Calculated properties

Calculations on a neutral Ni vacancy in Ca4Ni11FeO16 (P1) (Ni-rich) with r2SCAN+U yield a formation enthalpy of 0.37 eV.
Calculations on the V_Sc⁰ defect (6-fold site) in Sc₅NCl₈ (C2/m, monoclinic) (28-atom cell, from the pure elements) with LDA (remark: doubtful: it includes the strain energy of another functional's geometry) yield a formation enthalpy of 2.65 eV.
Calculations on the In_As⁰ defect in Ga₂In₂AsSb₃ (Amm2, orthorhombic) (32-atom cell, from the pure elements) with PBEsol yield a formation enthalpy of 1.22 eV.
With r2SCAN, we obtain for the V_Ir⁰ defect in Ir₃Ge₇ (iridium germanide) (Im3̄m, cubic) (Ir-rich) a formation enthalpy of 3.54 eV.
Calculations on the Vac_V⁰ defect in V₃B₂ (vanadium boride) (P4/mbm, tetragonal) (site 2a at 0 0 0, V-rich) with r2SCAN yield a formation enthalpy of 3.95 eV.
With r2SCAN+rVV10, we obtain for the V_Se⁰ defect in Cd₄TeSe₃ (P4̄3m, cubic) (Se-rich) a formation enthalpy of 3.00 eV.
With r2SCAN, we obtain for the V_C⁰ defect in LaNiC₂ (lanthanum nickel carbide) (Amm2, orthorhombic) (C-rich) a formation enthalpy of 1.66 eV.
Calculations on a neutral Tl vacancy in Tl2HgSiSe4 (I-42m) (32-atom cell, from the pure elements) with LDA (remark: doubtful: it includes the strain energy of another functional's geometry) yield a formation enthalpy of 1.42 eV.
With r2SCAN+rVV10, we obtain for the V_P⁰ defect in In₇AlP₈ (indium aluminum phosphide) (F4̄3m, cubic) (site 16e at 0.88 0.88 0.88, P-rich) a formation enthalpy of 2.93 eV.
Calculations on the Hᵢ⁰ defect in BaP₂O₄H₄ (Ccce, orthorhombic) (44-atom cell, from the pure elements) with rVV10 yield a formation enthalpy of 2.60 eV.
Calculations on the Liᵢ⁰ defect in intermetallic Rb₃KNa₂Bi₂ (P3m1, trigonal) (32-atom cell, from the pure elements) with r2SCAN+SOC (remark: doubtful: it includes the strain energy of another functional's geometry) yield a formation enthalpy of 0.99 eV.
With r2SCAN, we obtain for the V_Au⁰ defect (next to 3 Au, 3 In and 5 Ni) in intermetallic PdNi₃Au₃In₃ (P3m1, trigonal) (30-atom cell, from the pure elements) a formation enthalpy of 1.68 eV.
Calculations on the Oᵢ⁰ defect in Y₃PO₃ (P1̄, triclinic) (28-atom cell, from the pure elements) with r2SCAN yield a formation enthalpy of -3.07 eV.
With PBEsol, we obtain for the V_W⁰ defect in TaWMoP₃ (tantalum tungsten molybdenum phosphide) (R3, rhombohedral) (24-atom cell, from the pure elements) a formation enthalpy of 1.89 eV.
With HSE06, we obtain for the Caᵢ⁰ defect in intermetallic Ca₃YIn₁₂ (P4/mmm, tetragonal) (32-atom cell, from the pure elements) (remark: doubtful: it includes the strain energy of another functional's geometry) a formation enthalpy of 1.51 eV.
Calculations on the Heᵢ⁰ defect in intermetallic CaMg₁₁Pd (P1̄, triclinic) (26-atom cell, from the pure elements) with LAK (remark: doubtful: it includes the strain energy of another functional's geometry) yield a formation enthalpy of 1.37 eV.
With HSE06, we obtain for the V_U⁰ defect in Li₂UN₂ (lithium uranium nitride) (P3̄m1, trigonal) (30-atom cell, from the pure elements) (remark: doubtful: it includes the strain energy of another functional's geometry) a formation enthalpy of 2.52 eV.
Calculations on the In_Ru⁰ defect in intermetallic Y₆RuIn₂ (P6̄2m, hexagonal) (54-atom cell, from the pure elements) with optB88-vdW (remark: doubtful: it includes the strain energy of another functional's geometry) yield a formation enthalpy of 0.37 eV.
With r2SCAN, we obtain for the V_Sr⁰ defect in Sr₂InTaO₆ (strontium indium tantalum oxide) (C2/m, monoclinic) (Sr-rich) a formation enthalpy of 9.79 eV.
With GAM, we obtain for the V_Ni⁰ defect (site 2 of 3) in intermetallic PtNi₃ (Cmmm, orthorhombic) (32-atom cell, Ni-rich) (remark: doubtful: it includes the strain energy of another functional's geometry) a formation enthalpy of 1.76 eV.
With r2SCAN+SOC, we obtain for the V_Y⁰ defect in intermetallic YRh₄Ga₂Al (R3̄m, rhombohedral) (32-atom cell, from the pure elements) a formation enthalpy of 3.05 eV.
With PBEsol, we obtain for a neutral Ge-on-Si antisite (site 6 of 6) in Sn3Ge7Si6 (Cm) (48-atom cell, from the pure elements) a formation enthalpy of -0.08 eV.
With r2SCAN+rVV10, we obtain for a neutral Cd vacancy in CdInPS (R3m) (Cd-rich) a formation enthalpy of 3.47 eV.
Calculations on the V_Au⁰ defect in AuSrSbSe₃ (P2₁/m, monoclinic) (24-atom cell, from the pure elements) with SOGGA yield a formation enthalpy of 0.43 eV.